formula  symmetry  theory  result
KCeS2  R-3m, No. 166  r2SCAN+rVV10  √⟨u_c²⟩ of K at 298 K 0.112 Å; root-mean-square displacement of potassium perpendicular to the c axis at 298 K 0.127 Å; √⟨u_c²⟩ of Ce at 298 K 0.099 Å; root-mean-square displacement of cerium perpendicular to the c axis at 298 K 0.078 Å; √⟨u_c²⟩ of S at 298 K 0.099 Å; root-mean-square displacement of sulfur perpendicular to the c axis at 298 K 0.094 Å
AlCrF6  R-3, No. 148  r2SCAN+U  √⟨u_c²⟩ of Al at 298 K 0.065 Å; root-mean-square displacement of aluminum perpendicular to the c axis at 298 K 0.068 Å; √⟨u_c²⟩ of Cr at 298 K 0.062 Å; root-mean-square displacement of chromium perpendicular to the c axis at 298 K 0.065 Å; √⟨u_c²⟩ of F at 298 K 0.093 Å; root-mean-square displacement of fluorine perpendicular to the c axis at 298 K 0.090 Å
SrCuScTe2Se  Cmcm, No. 63  r2SCAN+rVV10  Sr rms displacement from equilibrium along a, ⟨u_a²⟩^(1/2), at 298 K 0.097 Å; root-mean-square displacement of strontium atoms along b at 298 K 0.113 Å; √⟨u_c²⟩ of Sr at 298 K 0.114 Å; Cu rms displacement from equilibrium along a, ⟨u_a²⟩^(1/2), at 298 K 0.132 Å; root-mean-square displacement of copper atoms along b at 298 K 0.120 Å; √⟨u_c²⟩ of Cu at 298 K 0.125 Å
Sr2SnSbAs  P21/m, No. 11  r2SCAN+rVV10  Sr rms displacement from equilibrium along a, ⟨u_a²⟩^(1/2), at 298 K 0.127 Å; root-mean-square displacement of strontium atoms along b at 298 K 0.120 Å; √⟨u_c²⟩ of Sr at 298 K 0.128 Å; Sn rms displacement from equilibrium along a, ⟨u_a²⟩^(1/2), at 298 K 0.131 Å; root-mean-square displacement of tin atoms along b at 298 K 0.123 Å; √⟨u_c²⟩ of Sn at 298 K 0.119 Å
Cu2CdSiTe2S2  C2, No. 5  DFT-r2SCAN  S rms displacement from equilibrium along a, ⟨u_a²⟩^(1/2), at 298 K 0.096 Å; root-mean-square displacement of sulfur atoms along b at 298 K 0.103 Å; √⟨u_c²⟩ of S at 298 K 0.101 Å
RbNbO3  P4mm, No. 99  DFT-r2SCAN  √⟨u_c²⟩ of Rb at 298 K 0.127 Å; root-mean-square displacement of rubidium perpendicular to the c axis at 298 K 0.107 Å; √⟨u_c²⟩ of Nb at 298 K 0.107 Å; root-mean-square displacement of niobium perpendicular to the c axis at 298 K 0.068 Å; √⟨u_c²⟩ of O at 298 K 0.139 Å; root-mean-square displacement of oxygen perpendicular to the c axis at 298 K 0.099 Å
B8O  Pm, No. 6  DFT-r2SCAN  B rms displacement from equilibrium along a, ⟨u_a²⟩^(1/2), at 298 K 0.056 Å; root-mean-square displacement of boron atoms along b at 298 K 0.056 Å; √⟨u_c²⟩ of B at 298 K 0.056 Å; O rms displacement from equilibrium along a, ⟨u_a²⟩^(1/2), at 298 K 0.062 Å; root-mean-square displacement of oxygen atoms along b at 298 K 0.047 Å; √⟨u_c²⟩ of O at 298 K 0.055 Å
NaGe2VO6  C2/c, No. 15  r2SCAN+U  V rms displacement from equilibrium along a, ⟨u_a²⟩^(1/2), at 298 K 0.063 Å; root-mean-square displacement of vanadium atoms along b at 298 K 0.066 Å; √⟨u_c²⟩ of V at 298 K 0.066 Å; O rms displacement from equilibrium along a, ⟨u_a²⟩^(1/2), at 298 K 0.082 Å; root-mean-square displacement of oxygen atoms along b at 298 K 0.092 Å; √⟨u_c²⟩ of O at 298 K 0.087 Å
chalcopyrite ZnGeN2  -  DFT-r2SCAN  √⟨u_c²⟩ of Zn at 298 K 0.074 Å; root-mean-square displacement of zinc perpendicular to the c axis at 298 K 0.068 Å; √⟨u_c²⟩ of Ge at 298 K 0.055 Å; root-mean-square displacement of germanium perpendicular to the c axis at 298 K 0.055 Å; √⟨u_c²⟩ of N at 298 K 0.065 Å; root-mean-square displacement of nitrogen perpendicular to the c axis at 298 K 0.063 Å
Fe10O11  P-1  r2SCAN+U  Fe rms displacement from equilibrium along a, ⟨u_a²⟩^(1/2), at 298 K 0.073 Å; root-mean-square displacement of iron atoms along b at 298 K 0.072 Å; √⟨u_c²⟩ of Fe at 298 K 0.075 Å; O rms displacement from equilibrium along a, ⟨u_a²⟩^(1/2), at 298 K 0.077 Å; root-mean-square displacement of oxygen atoms along b at 298 K 0.076 Å; √⟨u_c²⟩ of O at 298 K 0.078 Å